Q: What does DFT-PBEsol give for orthorhombic Al<sub>3</sub>Hf<sub>4</sub>Pb in #25?
A: The ΔH<sub>f</sub> is -0.25 eV/atom.

Q: What does DFT-r2SCAN give for monoclinic GaGeNi<sub>2</sub> in #4?
A: The bulk elastic modulus is 159 GPa.

Q: What does r2SCAN+U+rVV10 give for BaCrO2 in P4/mmm?
A: The ΔH<sub>f</sub> is -2.44 eV/atom.

Q: What does r2SCAN+rVV10 give for cubic Li<sub>2</sub>SbZn in #216?
A: The bandwidth of hyperbolic dispersion is 0.00 eV, the C*<sub>ab</sub> is 18, the L* is 78, the CIE a* is 6, the color coordinate b* is 17 and the minimum plasma frequency over polarization directions is 5.61 eV.

Task: estimate the r2SCAN0 result for TlSrScF6 in F-43m.
Answer: average volume per atom 18.9 Å3/atom

Q: What does DFT-PBE give for an ultrathin sheet of indium(II) sulfide (InS) (-1.5% uniaxial strain in its plane, at right angles to a shortest lattice vector)?
A: The total energy per atom referenced to zero strain is 1.313 meV atom⁻¹ and the in-plane uniaxial stress (+ tensile, − compressive) is -0.814 N/m.

Q: What does DFT-HSE06 give for monoclinic GeMgO<sub>5</sub>Sn in #15?
A: The calculated direct gap E<sub>g</sub>^dir is 4.54 eV, the density is 4.77 g/cm^3 and the energy above the convex hull of competing phases is 44 meV atom⁻¹.

Task: estimate the r2SCAN+rVV10 result for orthorhombic BiCa<sub>2</sub>O<sub>6</sub>V in #36.
Answer: net spin moment 0.00 Bohr magnetons per atom